Ca2Zn2As3 in C2/m by DFT (r2SCAN) -> bulk over shear modulus 1.58, longitudinal sound speed 4.82 km/s, transverse sound speed 2.82 km/s, mean sound speed 3.13 km/s, Debye temperature 334 K, minimum lattice thermal conductivity 0.75 W/(m K)
Bi2Cu5B4O14 in P-1 by DFT (r2SCAN) -> bulk over shear modulus 1.97, longitudinal sound speed 4.40 km/s, transverse sound speed 2.42 km/s, mean sound speed 2.70 km/s, Debye temperature 352 K, minimum lattice thermal conductivity 0.99 W/(m K)
AgMn2Se4 in Fd-3m by DFT (r2SCAN) (remark: metallic, and in good metals electrons carry most of the heat) -> bulk over shear modulus 4.44, longitudinal sound speed 3.84 km/s, transverse sound speed 1.60 km/s, mean sound speed 1.81 km/s, Debye temperature 192 K, minimum lattice thermal conductivity 0.50 W/(m K)
C22H24O6S2 in P-1 by r²SCAN+rVV10 -> bulk over shear modulus 2.56, longitudinal sound speed 3.72 km/s, transverse sound speed 1.89 km/s, mean sound speed 2.12 km/s, Debye temperature 303 K, minimum lattice thermal conductivity 0.97 W/(m K)
ScGaF6 in Fm-3m by DFT (r2SCAN) -> bulk over shear modulus 2.17, longitudinal sound speed 7.49 km/s, transverse sound speed 4.00 km/s, mean sound speed 4.47 km/s, Debye temperature 543 K, minimum lattice thermal conductivity 1.4 W/(m K)
MgZr2Pd2 in P42/mnm by DFT (r2SCAN) (remark: metallic, and in good metals electrons carry most of the heat) -> bulk over shear modulus 3.12, longitudinal sound speed 4.92 km/s, transverse sound speed 2.33 km/s, mean sound speed 2.62 km/s, Debye temperature 291 K, minimum lattice thermal conductivity 0.74 W/(m K)
Ba2TmCu3O7 in Pmmm by DFT (r2SCAN) (remark: metallic, and in good metals electrons carry most of the heat) -> bulk over shear modulus 1.93, longitudinal sound speed 5.43 km/s, transverse sound speed 3.01 km/s, mean sound speed 3.35 km/s, Debye temperature 424 K, minimum lattice thermal conductivity 1.1 W/(m K)
LiH2C5O4 in P-1 by DFT (r2SCAN) -> bulk over shear modulus 1.63, longitudinal sound speed 4.39 km/s, transverse sound speed 2.55 km/s, mean sound speed 2.83 km/s, Debye temperature 385 K, minimum lattice thermal conductivity 1.1 W/(m K)